formula & symmetry & theory & result \\
\hline
antimony(III) oxide (Sb$_{2}$O$_{3}$) & Fdd2, orthorhombic & PET-MAD-S 1.6 (machine-learned potential) & conventional cell volume 865.5 Å³; number of atoms in the cell 40 \\
ZnRh$_{3}$Te$_{6}$ & P$\bar{3}$1m, trigonal & r2SCAN & conventional cell volume 236.1 Å³; number of formula units Z 1 \\